- Co2MnGe (Fm-3m): revTPSS total spin moment 5.0 μB/formula unit
- D019 Co3Pt (P63/mmc): r²SCAN magnetic moment 6.03 μB/formula unit
- AcRhPuO₆ (P312, #149): r²SCAN net magnetic moment per f.u. 2.00 μ_B
- Nb4W2Mo3 (P-3m1): r²SCAN magnetic moment per formula unit 0.00 μB
- Fe21Ti9O40 (P1): r2SCAN+U total magnetic moment per formula unit 6.00 μB
- EuPt₄Ag (F4̄3m, #216): HISS (remark: not the ground state) magnetic moment per formula unit 7.10 μB
- Sb₄MnSe₈ (R3̄m, #166): r²SCAN (remark: another spin order may be lower) magnetic moment 4.18 μB per formula unit
- BaAgGa (P6̄m2, #187): r2SCAN+rVV10 magnetic moment per formula unit 0.00 μB